DFT results

β-silver bismuth selenide | r2SCAN+rVV10 | frequency of the lowest-lying optical mode 66 cm⁻¹ | highest optical phonon frequency for q → 0 including the nonanalytic term 163 cm⁻¹
Be1 Hf1 Se3 [Cmc21] | r2SCAN+rVV10 | frequency of the lowest-lying optical mode 42 cm⁻¹ | highest optical phonon frequency for q → 0 including the nonanalytic term 531 cm⁻¹ | total width of the hyperbolic bands 177 cm⁻¹ | lowest polar transverse optical phonon frequency ωTO 79 cm⁻¹
tungsten dioxydibromide [Cc] | r2SCAN+rVV10 | frequency of the lowest-lying optical mode 50 cm⁻¹ | highest optical phonon frequency for q → 0 including the nonanalytic term 962 cm⁻¹
Ba4Si23 [Pm-3n] | r²SCAN | frequency of the lowest-lying optical mode 59 cm⁻¹ | frequency of the highest optical mode at q = 0 neglecting LO–TO splitting 450 cm⁻¹ | Ba vibrational wavenumber (in phase with its own images) 81 cm⁻¹